When MnSbTe4 in C2/m is calculated with r2SCAN+rVV10, the band center ε_5s − EF of occupied Te states is -11.17 eV, the number of electrons in occupied 5p states per Te atom is 4.3 and the band center ε_5p − EF of occupied Te states is -2.76 eV.
When As4HfSc3 in Cmmm is calculated with DFT (r2SCAN), the band center ε_4p − EF of occupied As states is -3.42 eV.
When NiS3U in Pnma is calculated with DFT (r2SCAN), the band center ε_3p − EF of occupied S states is -3.71 eV.
We ran DFT (r2SCAN) on Chevrel-phase Mo6PbSe8 and found that its band center ε_4p − EF of occupied Se states is -3.30 eV.